Q: What does rVV10 give for h-BN?
A: The minimum optical phonon frequency ω_min at the Γ point (imaginary modes negative) is 46.85 cm-1, the lattice thermal conductivity at 300 K, averaged over x, y and z is 226.7 W m-1 K-1, the lattice thermal conductivity perpendicular to the c axis at 300 K is 336.8 W m-1 K-1, the κph ∥ c at 300 K is 6.412 W m-1 K-1 and the lattice thermal conductivity (κxx + κyy + κzz)/3 at 300 K with one isotope per element is 277.1 W m-1 K-1.
Experimentally, BN (P63/mmc) has a thermal conductivity of 60 W/(m K) (hexagonal, ceramic), a thermal conductivity of 602 W/(m K) (h-BN, in the basal plane, 298 K, trilayer, uncertainty 247) and a thermal conductivity of 2.9 W/(m K) (hexagonal (α-BN), along c).

Q: What does PET-OMat-S (machine-learned potential) give for tetragonal Zr₂MnIn intermetallic (No. 123)?
A: The minimum optical phonon frequency ω_min at the Γ point (imaginary modes negative) is 90.36 cm-1.

Q: What does SevenNet-0 (machine-learned potential) give for rhombohedral Al₂As₃Ga₂P (No. 160) (using the In₂Al₂PAs₃ cell parameters)?
A: The minimum optical phonon frequency ω_min at the Γ point (imaginary modes negative) is 56.34 cm-1.

Q: What does optB88-vdW give for tetragonal AgAsIn₂Se₂ (No. 119)?
A: The minimum optical phonon frequency ω_min at the Γ point (imaginary modes negative) is 19.02 cm-1.

Task: estimate the HISS result for cubic barium strontium niobium oxide BaSrNb₂O₆ (No. 225).
Answer: minimum optical phonon frequency ω_min at the Γ point (imaginary modes negative) 96.39 cm-1

Q: What does PBEsol give for Ta2W3Ru2 (R-3m)?
A: The minimum optical phonon frequency ω_min at the Γ point (imaginary modes negative) is 74.51 cm-1, the phonon-limited basal-plane resistivity at 300 K is 67.30 μΩ-cm, the c-axis ρe-ph at 300 K is 66.93 μΩ-cm, the e-ph coupling constant is 1.251 and the 300 K electron mean free path is 2.046 nm.

Q: What does PBEsol give for Mg3ZnIn2 (P4/mmm)?
A: The minimum optical phonon frequency ω_min at the Γ point (imaginary modes negative) is 39.05 cm-1.

Q: What does HSE06+D3 give for trigonal thallium bismuth chloride TlBiCl₆ (No. 149)?
A: The minimum optical phonon frequency ω_min at the Γ point (imaginary modes negative) is 36.53 cm-1.